Computed values

crystal & symmetry & system & theory & result \\
\hline
NaMo3O4(PO4)3 & P-1 & - & HSE06 & theoretical VBM–CBM gap 2.09 eV \\
hexagonal Li3Ru & P63/mmc, hexagonal & in the unit cell of Mg3Ru & PBEsol+DMFT & largest screened d-shell local moment in the paramagnetic phase 1.125 μB; largest instantaneous d-electron local moment 1.678 μB; m*/m_band 2.735 \\
rhombohedral CsCoS2 & R3m, rhombohedral & - & r2SCAN+rVV10 & E_f -0.80 eV atom⁻¹ \\
monoclinic PdThSe2 & P21/c, monoclinic & neutral Se vacancy defect (Vac_Se), Se-rich conditions & r²SCAN & energy of formation 1.93 eV \\
ScFeC & C2/m & - & r²SCAN & ⟨V_Bader⟩(Sc) 10.0 Å^3; ⟨V_Bader⟩(Fe) 12.6 Å^3; ⟨V_Bader⟩(C) 12.3 Å^3 \\
theta-Al2O3 & - & N replacing O paired with Si replacing Al (N_O–Si_Al) & HSE06 & net magnetic moment of the defect with charge +2 0 μB; net magnetic moment of the defect with charge +1 1 μB; net magnetic moment of the defect with charge 0 0 μB \\
rhombohedral Sc4Rh2PdAg & R-3m, rhombohedral & - & r²SCAN & E_f -0.80 eV atom⁻¹ \\
monoclinic Ba8Au5 & C2/m, monoclinic & - & r²SCAN & orbital-resolved DOS at EF for Ba 5d (eV⁻¹ per Ba atom) 0.82; orbital-resolved DOS at EF for Au 5d (eV⁻¹ per Au atom) 0.023 \\